{"compound": "TbCoGe", "space_group": "Pnma", "method": "DFT-r2SCAN", "PDOS(EF) of terbium 5d orbitals per eV per atom of Tb": 0.69, "PDOS(EF) of cobalt 3d orbitals per eV per atom of Co": 1.15, "PDOS(EF) of germanium 4s orbitals per eV per atom of Ge": 0.026, "PDOS(EF) of germanium 4p orbitals per eV per atom of Ge": 0.41}
{"compound": "Y2Co5GaB2", "space_group": "P4/mbm", "method": "DFT-r2SCAN", "PDOS(EF) of yttrium 4d orbitals per eV per atom of Y": 0.27, "PDOS(EF) of cobalt 3d orbitals per eV per atom of Co": 0.32, "PDOS(EF) of gallium 4s orbitals per eV per atom of Ga": 0.009, "PDOS(EF) of gallium 4p orbitals per eV per atom of Ga": 0.081, "PDOS(EF) of boron 2p orbitals per eV per atom of B": 0.14}
{"compound": "ScZr2Fe4Ge4", "space_group": "Immm", "method": "DFT-r2SCAN", "PDOS(EF) of scandium 3d orbitals per eV per atom of Sc": 0.65, "PDOS(EF) of zirconium 4d orbitals per eV per atom of Zr": 0.45, "PDOS(EF) of iron 3d orbitals per eV per atom of Fe": 0.74, "PDOS(EF) of germanium 4s orbitals per eV per atom of Ge": 0.010, "PDOS(EF) of germanium 4p orbitals per eV per atom of Ge": 0.11}
{"compound": "Mg3Pd12Te", "space_group": "P4/mmm", "method": "DFT-r2SCAN", "PDOS(EF) of palladium 4d orbitals per eV per atom of Pd": 0.95, "PDOS(EF) of tellurium 5s orbitals per eV per atom of Te": 0.033, "PDOS(EF) of tellurium 5p orbitals per eV per atom of Te": 0.71}